B6N5Sb (space group No. 189) | rev-vdW-DF2 | unit cell volume 131.2 Å³ | number of atoms in the cell 12 | volume per atom 10.93 Å³
Ba2AgAu6Sn (space group No. 12) | r2SCAN | unit cell volume 522.8 Å³ | number of formula units Z 2
V3Mo3Al2C4 (space group No. 156) | PET-MAD-S 1.6 (machine-learned potential) | unit cell volume 140.2 Å³ | number of atoms in the cell 12
Ta2W2Ti (space group I4mm) | r²SCAN+rVV10 | unit cell volume (Z = 2) 166.7 Å³
Ta12FeOsRu2 (space group No. 8) | r²SCAN+rVV10 | unit cell volume (Z = 2) 525.4 Å³
Yb3Ag2HgGe3 (space group Ima2) | PBEsol | unit cell volume 734.9 Å³ | number of atoms in the cell 36 | volume per atom 20.41 Å³
SrAuGe (space group P-6m2) | r2SCAN | unit cell volume 74.71 Å³ | number of formula units Z 1 | volume per atom 24.90 Å³
Ga3PAsSb (space group No. 44) | revPBE+D3(BJ) | unit cell volume (12 atoms) 287.1 Å³
Ti12SnSb3 (space group No. 47) | r2SCAN | unit cell volume (Z = 1) 287.4 Å³
Ag3Cu3Sn2 (space group No. 6) | LDA | unit cell volume 124.4 Å³ | number of formula units Z 1 | volume per atom 15.55 Å³
Hg4TeSe3 (space group No. 31) | r²SCAN+rVV10 | unit cell volume 486.1 Å³ | number of atoms in the cell 16 | volume per atom 30.38 Å³
EuMg2Sb2 (space group No. 164) | HSE06 | unit cell volume (5 atoms) 149.4 Å³
Zr6CoSe2 (space group P-62m) | AM05 | unit cell volume 168.3 Å³ | number of formula units Z 1
GaBNSb (space group No. 187) | vdW-DF-cx | unit cell volume (Z = 1) 70.67 Å³
SrScAgSSe2 (space group No. 63) | HSE06 | unit cell volume 553.0 Å³ | number of atoms in the cell 24
Th2V4O13 (space group No. 139) | r2SCAN | unit cell volume 457.1 Å³ | number of formula units Z 2 | volume per atom 12.03 Å³
CdZnSiO4 (space group No. 74) | MACE-MPA-0 (machine-learned potential) | unit cell volume 312.5 Å³ | number of formula units Z 4 | volume per atom 11.16 Å³
Al3Ga3S6TeSe2 (space group No. 8) | r2SCAN | unit cell volume (Z = 2) 708.9 Å³
La3Pd3Bi4 (space group I-43d) | r²SCAN+rVV10 | unit cell volume 1050 Å³ | number of atoms in the cell 40
BaCa2Zn2 (space group No. 65) | r2SCAN | unit cell volume (10 atoms) 335.2 Å³ | volume per atom 33.52 Å³
Nb2Ga3 (space group No. 63) | r2SCAN | unit cell volume (Z = 4) 325.6 Å³
In2Nb6VCl18 (space group No. 148) | r²SCAN+U | unit cell volume (hexagonal axes) 1854 Å³ | number of formula units Z 3 | volume per atom 22.89 Å³
Ba2Sr3Ga4 (space group No. 14) | r2SCAN | unit cell volume 653.4 Å³ | number of atoms in the cell 18
Mo2Si3C5 (space group R3m) | PET-OMat-S (machine-learned potential) | unit cell volume (hexagonal axes) 340.6 Å³ | number of formula units Z 3 | volume per atom 11.35 Å³
Mg2ZnI6 (space group No. 12) | LDA | unit cell volume (Z = 2) 568.1 Å³ | volume per atom 31.56 Å³
CaLa3O4Se3 (space group No. 38) | r2SCAN | unit cell volume (Z = 2) 459.6 Å³
Al6NP2As3 (space group No. 156) | SCAN | unit cell volume (Z = 1) 237.1 Å³
CoNi3Ge2Si2 (space group No. 6) | r2SCAN | unit cell volume 99.78 Å³ | number of formula units Z 1
FeCoGaGe (space group No. 216) | r2SCAN | unit cell volume (16 atoms) 190.9 Å³ | volume per atom 11.93 Å³
RhAgP2O8 (space group C2/m) | MACE-MPA-0 (machine-learned potential) | unit cell volume 311.9 Å³ | number of formula units Z 2 | volume per atom 13.00 Å³
zinc blende ZnTe | Stillinger-Weber (force field) | unit cell volume 227.1 Å³ | number of formula units Z 4
LaZnSbO (space group No. 129) | PET-MAD-S 1.6 (machine-learned potential) | unit cell volume 171.3 Å³ | number of atoms in the cell 8 | volume per atom 21.42 Å³